Computed values

Zn₃Te₂Se(101) surface (Cc, No. 9)
functional: r2SCAN+rVV10
E_surf: 0.46 J/m²

Sc₂Cu₃Al (P6₃/mmc, No. 194)
functional: r2SCAN
modulus of elasticity in shear: 56.7 GPa
Young's modulus E: 145 GPa
ν: 0.28
theoretical density: 5.52 g/cm3
bulk modulus −V(∂P/∂V): 111 GPa
A^U: 0.23

K4RaH6 (Cmcm)
functional: HSE06
calculated E_gap: 3.82 eV

Pb₂UO₅ (C2/c, No. 15)
functional: r2SCAN
formation energy from the elements: -2.31 eV per atom

CoVTe2 (P21/c)
functional: r2SCAN+rVV10
Co spin moment magnitude (with SOC): 1.67 μ_B
V spin moment magnitude (with SOC): 1.85 μ_B

CaY15O24 (C2)
functional: r2SCAN
mean atoms-in-molecules (AIM) basin volume for Ca: 12.0 Å^3
mean atoms-in-molecules (AIM) basin volume for Y: 12.9 Å^3
mean atoms-in-molecules (AIM) basin volume for O: 16.4 Å^3

F-43m CuI(110) on F-43m ZnTe(110)
functional: r2SCAN+rVV10
interfacial work of separation: 0.691 J/m²
minimum interfacial distance: 2.52 angstrom
interface dipole (ID): 0.00850 eV

ScZrBi (I4/mmm)
functional: G0W0@r2SCAN
G0W0 electron lifetime at 2 eV: 3.8 fs
inelastic mean free path (IMFP) of 2 eV electrons from G₀W₀: 0.9 nm
inelastic mean free path (IMFP) of 5 eV electrons from G₀W₀: 0.5 nm
G0W0 hole lifetime at 2 eV: 4.5 fs
G0W0 hole inelastic mean free path at 2 eV: 1.4 nm

Rb3Cd2SbO6 (C2/m)
functional: HSE06
calculated E_gap: 3.24 eV

beta-magnesium molybdate(010) surface, top layer 2 O (out of 6 O), then Mg, half a plane of Mo, 4 O (out of 6 O) and Mg₂Mo₂O₄, from the bulk band edges
functional: r2SCAN
CBM depth below vacuum: 3.23 eV

Ga2S2Te (I41md)
functional: DD-RSH-CAM
calculated maximum bandgap in the neighbourhood of the Fermi energy: 3.588 eV
calculated gap between the highest occupied and lowest unoccupied levels: 3.588 eV

LiNbO3-type zinc metatitanate, +3% biaxial strain parallel to (0001)
functional: DD-r2SCANH
calculated E_gap: 4.94 eV
observed: unstrained ZnTiO3 (R-3): band gap 3.1 eV